Simulation summary

crystal  space group  case  method  remark  result
Ag2GaBO4  I-4, no. 82  O self-interstitial  r²SCAN with HSE06 band edges  further charges may be stable  no. of unpaired electrons for defect charge -1 1
Li2HfF6 (lithium hexafluorohafnate)  P-31m, no. 162  Li self-interstitial  r²SCAN with HSE06 band edges  -  no. of unpaired electrons for defect charge +1 0.00; no. of unpaired electrons for defect charge 0 1
monoclinic indium niobate  -  In antisite on the Nb site  r²SCAN with HSE06 band edges  further charges may be stable  no. of unpaired electrons for defect charge +4 2; no. of unpaired electrons for defect charge +3 1; no. of unpaired electrons for defect charge -1 1; no. of unpaired electrons for defect charge -2 0.00
MgBeSn2P4  I-4, no. 82  Sn vacancy defect, 2d site at (0, 0.5, 0.75)  r²SCAN with HSE06 band edges  further charges may be stable  no. of unpaired electrons for defect charge +2 0.00; no. of unpaired electrons for defect charge +1 1; no. of unpaired electrons for defect charge 0 0.00
clinopyroxene magnesium metagermanate  C2/c, no. 15  N incorporated on the O sublattice, Wyck. 8f, x/a = 0.14, y/b = 0.43, z/c = 0.6  r²SCAN with HSE06 band edges  -  no. of unpaired electrons for defect charge +1 0.00; no. of unpaired electrons for defect charge 0 1; no. of unpaired electrons for defect charge -1 0.00
CaZn2Sb2  P-3m1, no. 164  Zn antisite on the Sb site  r²SCAN+rVV10 with HSE06 band edges  -  no. of unpaired electrons for defect charge -1 0.00; no. of unpaired electrons for defect charge -2 1
BaZn2Si2O7  Cmcm, no. 63  Zn vacancy defect  r²SCAN with HSE06 band edges  further charges may be stable  no. of unpaired electrons for defect charge +2 0.00; no. of unpaired electrons for defect charge -1 1; no. of unpaired electrons for defect charge -2 0.00
ordered Cd0.75Zn0.25Te  P-43m, no. 215  vanadium incorporated on the Zn sublattice  r²SCAN+rVV10 with HSE06 band edges  -  no. of unpaired electrons for defect charge +1 2; no. of unpaired electrons for defect charge 0 3
WO3 (tungsten trioxide)  P2_1/c, no. 14  N incorporated on the O sublattice, 4e site (0.04, 0.54, 0.28)  r²SCAN with HSE06 band edges  -  no. of unpaired electrons for defect charge +3 0.00; no. of unpaired electrons for defect charge +2 1; no. of unpaired electrons for defect charge +1 0.00; no. of unpaired electrons for defect charge -1 0.00
BaNiO2  Cmcm, no. 63  Ni self-interstitial  r²SCAN with HSE06 band edges  -  no. of unpaired electrons for defect charge +1 1; no. of unpaired electrons for defect charge 0 4; no. of unpaired electrons for defect charge -3 5
rhombohedral lanthanum gallate  R-3c, no. 167  Mg incorporated on the Ga sublattice  r²SCAN with HSE06 band edges  -  no. of unpaired electrons for defect charge +1 0.00; no. of unpaired electrons for defect charge 0 1; no. of unpaired electrons for defect charge -1 0.00
SrSc2F8  C2/m, no. 12  F self-interstitial  r²SCAN with HSE06 band edges  -  no. of unpaired electrons for defect charge +1 0.00; no. of unpaired electrons for defect charge 0 1; no. of unpaired electrons for defect charge -1 0.00
rhombohedral boron carbide  R-3m, no. 166  C vacancy defect, crystallographic site 3a located at 0, 0, 0  r²SCAN with HSE06 band edges  -  no. of unpaired electrons for defect charge 0 0.00; no. of unpaired electrons for defect charge -1 1
CsSm(CO3)2  C2/c, no. 15  N incorporated on the O sublattice, Wyck. 8f, x/a = 0.09, y/b = 0.38, z/c = 0.1  r²SCAN with HSE06 band edges  -  no. of unpaired electrons for defect charge 0 1; no. of unpaired electrons for defect charge -1 0.00
ZnGeAsP  Cc, no. 9  Sb incorporated on the Ge sublattice  r²SCAN with HSE06 band edges  -  no. of unpaired electrons for defect charge +1 0.00; no. of unpaired electrons for defect charge 0 1; no. of unpaired electrons for defect charge -1 0.00
PtF4  Fdd2  interstitial H  r²SCAN with HSE06 band edges  -  no. of unpaired electrons for defect charge +1 0.00; no. of unpaired electrons for defect charge 0 1
CaAl2Te4  P4/nbm  Al on Ca's site  r²SCAN+rVV10 with HSE06 band edges  -  no. of unpaired electrons for defect charge +1 0.00; no. of unpaired electrons for defect charge 0 1; no. of unpaired electrons for defect charge -1 0.00
stannite-type copper zinc silicon sulfide  -  Fe incorporated on the Zn sublattice  r²SCAN with HSE06 band edges  further charges may be stable  no. of unpaired electrons for defect charge +1 5; no. of unpaired electrons for defect charge 0 4; no. of unpaired electrons for defect charge -1 3
CsGaSe3  P2_1/c, no. 14  P incorporated on the Se sublattice, 4e site (0.05, 0.68, 0.86)  r²SCAN+rVV10 with HSE06 band edges  -  no. of unpaired electrons for defect charge +1 0.00; no. of unpaired electrons for defect charge 0 1; no. of unpaired electrons for defect charge -1 0.00
Sr2GeO4 (strontium orthogermanate)  Fddd, no. 70  Ge vacancy defect  r²SCAN with HSE06 band edges  further charges may be stable  no. of unpaired electrons for defect charge -4 0.00
Sr2MgTeO6  C2/m, no. 12  Li incorporated on the Mg sublattice  r²SCAN with HSE06 band edges  -  no. of unpaired electrons for defect charge +2 1; no. of unpaired electrons for defect charge +1 0.00; no. of unpaired electrons for defect charge 0 1; no. of unpaired electrons for defect charge -1 0.00
thortveitite-type indium disilicate  -  Al incorporated on the Si sublattice  r²SCAN with HSE06 band edges  further charges may be stable  no. of unpaired electrons for defect charge 0 1; no. of unpaired electrons for defect charge -1 0.00
Bi(HSeO3)(SeO3)  Cc  Cl on O's site, site 4a at 0.24 0.23 0.13  r²SCAN+rVV10 with HSE06 band edges  -  no. of unpaired electrons for defect charge +1 0.00; no. of unpaired electrons for defect charge 0 1; no. of unpaired electrons for defect charge -1 0.00
Cu2CdGeSe2S2  C2, no. 5  N incorporated on the S sublattice  r²SCAN with HSE06 band edges  -  no. of unpaired electrons for defect charge 0 1; no. of unpaired electrons for defect charge -1 0.00
B4 zinc oxide  -  Rh incorporated on the Zn sublattice  r²SCAN with HSE06 band edges  -  no. of unpaired electrons for defect charge +3 0.00; no. of unpaired electrons for defect charge +2 1; no. of unpaired electrons for defect charge +1 2; no. of unpaired electrons for defect charge 0 3
Zn2TiO4  P4322  Zn on Ti's site  r²SCAN with HSE06 band edges  -  no. of unpaired electrons for defect charge +1 1; no. of unpaired electrons for defect charge 0 2; no. of unpaired electrons for defect charge -1 1; no. of unpaired electrons for defect charge -2 0.00
zinc-blende gallium arsenide  F-43m, no. 216  As antisite on the Ga site  r²SCAN with HSE06 band edges  -  no. of unpaired electrons for defect charge +2 0.00; no. of unpaired electrons for defect charge +1 1; no. of unpaired electrons for defect charge 0 0.00
orthorhombic aluminum molybdate  -  Si incorporated on the Al sublattice  r²SCAN with HSE06 band edges  further charges may be stable  no. of unpaired electrons for defect charge +1 0.00; no. of unpaired electrons for defect charge 0 1
ordered PbZr0.8Ti0.2O3  Cm, no. 8  N incorporated on the O sublattice, crystallographic site 2a located at 0.4, 0, 0.42  r²SCAN with HSE06 band edges  -  no. of unpaired electrons for defect charge +3 2; no. of unpaired electrons for defect charge +2 1; no. of unpaired electrons for defect charge +1 0.00; no. of unpaired electrons for defect charge 0 1; no. of unpaired electrons for defect charge -1 0.00
Ca5P8  C2/m, no. 12  S incorporated on the P sublattice, on the 4i (0.28, 0, 0.74) site  r²SCAN with HSE06 band edges  -  no. of unpaired electrons for defect charge +1 0.00; no. of unpaired electrons for defect charge 0 1; no. of unpaired electrons for defect charge -1 0.00
SbAsO4  P2_1/m, no. 11  Sn incorporated on the Sb sublattice  r²SCAN+rVV10 with HSE06 band edges  -  no. of unpaired electrons for defect charge +1 0.00; no. of unpaired electrons for defect charge 0 1; no. of unpaired electrons for defect charge -1 0.00
Sc11Nb3O24  P1  W on Nb's site, site 1a at 0.61 0.08 0.78  r²SCAN with HSE06 band edges  further charges may be stable  no. of unpaired electrons for defect charge +1 0.00; no. of unpaired electrons for defect charge 0 1